| compound | symmetry | theory | remark | current spin polarization along the optimal direction [%] | largest altermagnetic splitting between spin-up and spin-down bands [eV] | average altermagnetic spin splitting [eV] |
|---|---|---|---|---|---|---|
| monoclinic SrMnVO5 | C2/c | r²SCAN+U | not an altermagnet | 0.00 | 0.00 | 0.000 |